## FrTbTe2 [R-3m, no. 166]
r2SCAN+rVV10 shifted to the HSE06 gap results
refractive index at 589 nm (E ⊥ c): 2.87
refractive index n in the crystallographic c direction at λ = 589 nm: 2.73

## Cs2Sc2NpTe6 [C2/m, no. 12]
r2SCAN+rVV10 shifted to the HSE06 gap results
refractive index along c* at a wavelength of 589 nm: 2.68
refractive index at 589 nm for light polarized at 30° to b: 2.97
RI at 589 nm (vibration direction 30° from a): 3.26

## RbPdHCl6 [P-1, no. 2]
r2SCAN+rVV10 shifted to the HSE06 gap results
refractive index at 589 nm for light polarized at 17° to b: 2.34
RI at 589 nm (vibration direction 19° from a): 2.47
589 nm refractive index for polarization 7° off the c-axis: 2.71

## RbCeIn2Br6 [R3, no. 146]
r2SCAN+U shifted to the HSE06 gap results
refractive index at 589 nm (E ⊥ c): 1.84
refractive index n in the crystallographic c direction at λ = 589 nm: 1.82

## SrLaCuRuO6 [Pc]
r2SCAN shifted to the HSE06 gap results
refractive index (589 nm, nearly ⊥ ab plane): 2.78
RI at 589 nm (vibration direction 3° from a): 2.96
refractive index along the b axis at 589 nm: 3.04

## K3TlU2Te6 [C2/m, no. 12]
r2SCAN+rVV10 shifted to the HSE06 gap results
589 nm refractive index for polarization 28° off the c-axis: 2.64
refractive index at 589 nm for light polarized at 40° to b: 3.09
refractive index at 589 nm for light polarized at 50° to b: 3.12

## BiBr2F [Immm, no. 71]
r2SCAN+rVV10 shifted to the HSE06 gap results
refractive index along the a axis at 589 nm: 2.53
refractive index along the b axis at 589 nm: 1.86
refractive index n in the crystallographic c direction at λ = 589 nm: 2.40

## Pb3Se2I2 [C2/m, no. 12]
r2SCAN+rVV10 shifted to the HSE06 gap results
589 nm refractive index for polarization 26° off the c-axis: 3.33
RI at 589 nm (vibration direction 17° from a): 3.70
refractive index along the b axis at 589 nm: 3.92